Simulation summary

rutile ruthenia; DFT (r2SCAN); elastic stiffness constant C11: 308 GPa; elastic stiffness constant C12: 243 GPa; elastic stiffness constant C13: 194 GPa; elastic stiffness constant C33: 542 GPa; elastic stiffness constant C44: 125 GPa; elastic stiffness constant C66: 238 GPa
Cu1 Rh3 (#12); DFT (r2SCAN); elastic stiffness constant C44: 140 GPa; elastic stiffness constant C55: 108 GPa; elastic stiffness constant C66: 104 GPa; elastic stiffness constant C15: 9.1 GPa; elastic stiffness constant C25: 24.4 GPa; elastic stiffness constant C35: -44.2 GPa
Ag3 In2 Zn1 (#15); DFT (r2SCAN); elastic stiffness constant C11: 111 GPa; elastic stiffness constant C12: 55.7 GPa; elastic stiffness constant C13: 59.5 GPa; elastic stiffness constant C22: 106 GPa; elastic stiffness constant C23: 56.9 GPa; elastic stiffness constant C33: 128 GPa
stibiocolumbite (NbSbO4); DFT (r2SCAN); elastic stiffness constant C44: 35.8 GPa; elastic stiffness constant C55: 48.1 GPa; elastic stiffness constant C66: 32.8 GPa
Mn1 P2 S6 (#5); r²SCAN+rVV10 and HSE06; elastic stiffness constant C46: -0.6 GPa
C20H12Cd3N2O12 (#2); r²SCAN+rVV10; elastic stiffness constant C45: 3.1 GPa; elastic stiffness constant C46: -6.1 GPa; elastic stiffness constant C56: -8.7 GPa
DyRh2Ge2 (I4/mmm); DFT (r2SCAN); elastic stiffness constant C11: 227 GPa; elastic stiffness constant C12: 116 GPa; elastic stiffness constant C13: 103 GPa; elastic stiffness constant C33: 234 GPa; elastic stiffness constant C44: 71.0 GPa; elastic stiffness constant C66: 101 GPa
Co2 Nb1 Sc2 (#71); DFT (r2SCAN); elastic stiffness constant C44: 28.0 GPa; elastic stiffness constant C55: 52.1 GPa; elastic stiffness constant C66: 49.4 GPa
Hf1 Nb4 Ta1 (#12); DFT (r2SCAN); elastic stiffness constant C44: 21.3 GPa; elastic stiffness constant C55: 27.8 GPa; elastic stiffness constant C66: 17.8 GPa; elastic stiffness constant C15: 16.3 GPa; elastic stiffness constant C25: 5.3 GPa; elastic stiffness constant C35: -12.7 GPa
C10H8O6Pb (#15); r²SCAN+rVV10; elastic stiffness constant C11: 44.2 GPa; elastic stiffness constant C12: 12.6 GPa; elastic stiffness constant C13: 22.3 GPa; elastic stiffness constant C22: 35.1 GPa; elastic stiffness constant C23: 16.9 GPa; elastic stiffness constant C33: 70.7 GPa
ZrTiO4 (zirconium titanate) (#14); DFT (r2SCAN); elastic stiffness constant C11: 324 GPa; elastic stiffness constant C12: 176 GPa; elastic stiffness constant C13: 153 GPa; elastic stiffness constant C22: 283 GPa; elastic stiffness constant C23: 169 GPa; elastic stiffness constant C33: 421 GPa
Cr1 Ge1 V6 (#38); DFT (r2SCAN); elastic stiffness constant C44: 69.7 GPa; elastic stiffness constant C55: 74.6 GPa; elastic stiffness constant C66: 38.6 GPa